First-principles data

At the r2SCAN+rVV10 level, monoclinic C<sub>4</sub>H<sub>7</sub>O<sub>2</sub>N (P2<sub>1</sub>) shows a VB1–VB2 splitting of 0.00 eV. According to r2SCAN+rVV10, tetragonal Ba<sub>8</sub>P<sub>4</sub>OF<sub>2</sub> (I4/mmm) has a VB1–VB2 splitting of 0.00 eV. At the r2SCAN meta-GGA level, trigonal LaHfNbO<sub>6</sub> (P-31c) shows a VB1–VB2 splitting of 0.02 eV. According to r2SCAN+rVV10, tetragonal Li<sub>2</sub>BaSiSe<sub>4</sub> (I-42m) has a VB1–VB2 splitting of 0.39 eV. According to r2SCAN+rVV10, vacancy-ordered double perovskite cesium zirconium chloride has a VB1–VB2 splitting of 0.00 eV. At the r2SCAN meta-GGA level, LiSrN (P42/mmc) shows a VB1–VB2 splitting of 0.29 eV. At the r2SCAN meta-GGA level, tetragonal K2TaPN4 (I-4) shows a VB1–VB2 splitting of 0.00 eV. According to r2SCAN+rVV10, triclinic C<sub>16</sub>H<sub>11</sub>CdIN<sub>2</sub>O (P-1) has a VB1–VB2 splitting of 0.03 eV.